DFT results

Zr5Hf4Mg in P4/mmm by MACE-MPA-0 (machine-learned potential) -> cell volume V (10 atoms) 227.9 Å³
Ir6ScYB in F-43m by DFT-PBEsol -> unit-cell volume 524.3 Å³, number of atoms in the cell 36, volume per atom 14.56 Å³
beta-Ti by DFT-PBE -> volume of the unit cell (2 atoms) 34.32 Å³
PtSc in R-3m by PET-OMAD-S (machine-learned potential) -> cell volume (hexagonal axes) 103.8 Å³, number of atoms in the cell 6
Ni2Pt2SiGe3 in Pm by DFT-PBEsol -> volume of the unit cell 117.5 Å³, number of atoms in the cell 8
AlB2-type CrB2 by HISS -> volume of the unit cell 23.77 Å³, number of formula units Z 1
2H-AlP by DFT (LDA) -> cell volume V 80.15 Å³, number of atoms in the cell 4, volume per atom 20.04 Å³
TaNaCl6 in P21/c by r²SCAN+rVV10 -> unit cell volume (32 atoms) 805.4 Å³